First-principles data

r2SCAN+U and HSE06 gives gadolinium chromate(V) (GdCrO4) (I4122, #98) a wavenumber of the highest-lying longitudinal polar phonon of 939 cm⁻¹.
r2SCAN and r2SCAN+rVV10 predicts that Ba3CaSe4 (barium calcium selenide) (Cmmm, #65) has a wavenumber of the highest-lying longitudinal polar phonon of 204 cm⁻¹.
r²SCAN gives LaNiBi (F-43m) a wavenumber of the highest-lying longitudinal polar phonon of 145 cm⁻¹.
r2SCAN and HSE06 gives spinel cadmium chromium selenide a wavenumber of the highest-lying longitudinal polar phonon of 287 cm⁻¹.
r2SCAN and r2SCAN+rVV10 gives vacancy-ordered double perovskite rubidium hexabromopalladate a wavenumber of the highest-lying longitudinal polar phonon of 262 cm⁻¹.
r2SCAN and PBEsol+U gives ZnInCrS4 (Imma) a wavenumber of the highest-lying longitudinal polar phonon of 378 cm⁻¹.
r²SCAN gives monoclinic Cu2SiS3 a wavenumber of the highest-lying longitudinal polar phonon of 581 cm⁻¹.
r2SCAN and r2SCAN+rVV10 predicts that Ca3Te2Se (Immm, #71) has a wavenumber of the highest-lying longitudinal polar phonon of 242 cm⁻¹.
r²SCAN gives SrGe2P2 (P42mc, #105) a wavenumber of the highest-lying longitudinal polar phonon of 380 cm⁻¹.
r²SCAN gives BaSi7P10 (P1, #1) a wavenumber of the highest-lying longitudinal polar phonon of 535 cm⁻¹.
r2SCAN and r2SCAN+rVV10 gives Bi3AlS6 (bismuth aluminum sulfide) (Cmc21, #36) a wavenumber of the highest-lying longitudinal polar phonon of 480 cm⁻¹.
r²SCAN gives calcium squarate (CaC4O4) (I41/amd, #141) a wavenumber of the highest-lying longitudinal polar phonon of 1655 cm⁻¹.